* barium nickel protactinium sulfide Ba₂NiPaS₅ (#36): r2SCAN+rVV10 net spin moment 0.00 μ_B/atom
* Bi2FeGaO6 (R3): HSE06 net spin moment 0.00 μ_B/atom
* copper zinc sulfide CuZnS₂ (#122): r2SCAN net spin moment 0.00 μ_B/atom
* calcium magnesium palladium oxide Ca₂₄Mg₇PdO₃₂ (#12): PBE0 net spin moment 0.00 μ_B/atom
* K3Tl2US6 (P-1): r2SCAN+rVV10 net spin moment 0.00 μ_B/atom
* intermetallic ZrCoNiIn (#216): r2SCAN net spin moment 0.50 μ_B/atom
* lead manganese chromium oxide Pb₂Mn₂CrO₉ (#2): r2SCAN+U (remark: the magnetic order is undecided) net spin moment 0.43 μ_B/atom
* LiBe4As3 (R3m): r2SCAN net spin moment 0.00 μ_B/atom
* AmI₃ (americium triiodide) (#176): PBEsol+U net spin moment 1.50 μ_B/atom
* scandium nickel oxide ScNiO₃ (#161): MGGAC net spin moment 0.20 μ_B/atom
* intermetallic MnRhCu₂ (#123): r2SCAN net spin moment 0.00 μ_B/atom
* MnP-type rhodium silicide: r2SCAN net spin moment 0.00 μ_B/atom
* Mn2O(PO4) (Pnma): r2SCAN+U net spin moment 1.12 μ_B/atom
* BaNpTiO6 (P-31c): r2SCAN net spin moment 0.11 μ_B/atom
* LuAsO₄ (lutetium arsenate) (#141): r2SCAN net spin moment 0.00 μ_B/atom
* cubic uranium mononitride: RPBE net spin moment 0.70 μ_B/atom